First-principles data

Crystal	Space group	Theory	Remark	Result
Li10Ni2Mn3O15	C2/m	r2SCAN+U	the magnetic order is undecided	total spin moment 9.0 μB/formula unit
Ge2SeS	P21/c	rev-vdW-DF2	-	magnetic moment 0.00 μB/formula unit
Rh4SbTe7	R3	r2SCAN	-	net moment 0.00 μB/formula unit
NiBi2F8	C2/m	BEEF-vdW	not the ground state	net magnetic moment 2.00 μB per formula unit
MgSeO4	Cmcm	r2SCAN	-	total magnetic moment per formula unit 0.00 μB
NaAcRe2O6	Pmn21	r2SCAN	-	magnetic moment 0.00 μB/formula unit
Ca4Ni3C4N	C2/m	r2SCAN	-	net magnetisation 0.00 μB per formula unit
FeSb2	Pnnm	PBE	other calculations of this phase find no net moment	total magnetic moment 0.97 μB/formula unit
spinel Zr3N4	-	HSE06	-	net moment per formula unit 0.00 μB
FeCoPd4Si10	C2/m	HSE06	another spin order may be lower	net magnetic moment 3.23 μB/formula unit
Li15Mg9Pd11AgSn12	P3m1	r2SCAN+rVV10	-	total magnetic moment 0.00 μB/formula unit
VWO5	P-1	r2SCAN+U	-	total magnetic moment per formula unit 0.00 μB
MnZr3O4F6	Fm-3m	r2SCAN	-	total magnetic moment per formula unit 0.00 μB
Ga3Ge2	Cmce	r2SCAN	-	magnetic moment 0.00 μB per formula unit
Ti2FeAl3	P63/mmc	PBEsol+SOC	-	total magnetic moment 0.10 μB/formula unit
Cu2CoAl3	P4/mmm	LDA	-	net magnetisation 0.22 μB per formula unit
LaAg(CO3)2	C2/c	r2SCAN+rVV10	-	net magnetic moment 0.00 μB per formula unit
Zr2Ta2CoIrSi4	C222	PBEsol+SOC	another spin order may be lower	net moment per formula unit 0.96 μB
Mn2GeBr6	C2/m	r2SCAN+rVV10	another spin order may be lower	net magnetisation 10.00 μB per formula unit
Li3Ni3SiO8	P2/m	r2SCAN	another spin order may be lower	net magnetisation 1.01 μB per formula unit
Pd2Ni3	C2/m	PBE	another spin order may be lower	magnetic moment 2.71 μB/formula unit
LaCo2As2	P4/nmm	PBE	-	total magnetic moment 0.76 μB/formula unit
ZnAl2S4	I-4	r2SCAN+rVV10	-	magnetic moment per formula unit 0.00 μB
CoFe2V3(PO4)6	P1	r2SCAN+U	-	net magnetisation 4.00 μB per formula unit